First-principles data

Pb₃FeLa₅ in #193 was studied in r2SCAN meta-GGA, where its worst-axis ρ_0λ equals 111 ×10⁻¹⁶ Ω m² and its transport spin polarization equals -66 %.
AuTa₄C₂S in #187 was studied in r2SCAN meta-GGA, where its worst-axis ρ_0λ equals 39.9 ×10⁻¹⁶ Ω m².
Bi₃Ti₁₃ in #38 was studied in r2SCAN meta-GGA, where its worst-axis ρ_0λ equals 50.9 ×10⁻¹⁶ Ω m² and its transport spin polarization equals 26 %.
Bi₃In₂La in #65 was studied in r2SCAN+rVV10, where its worst-axis ρ_0λ equals 36.5 ×10⁻¹⁶ Ω m².
Within r2SCAN meta-GGA, In₄Mg₇Ca₃ in #12 is found to have a worst-axis ρ_0λ of 28.2 ×10⁻¹⁶ Ω m².
Within r2SCAN meta-GGA, MnCoGe in P4/nmm is found to have a worst-axis ρ_0λ of 55.3 ×10⁻¹⁶ Ω m².
Mg3Au5 in Cmmm was studied in r2SCAN meta-GGA, where its worst-axis ρ_0λ equals 12.6 ×10⁻¹⁶ Ω m².
CaUPd6 in P4/mmm was studied in r2SCAN meta-GGA, where its worst-axis ρ_0λ equals 39.0 ×10⁻¹⁶ Ω m².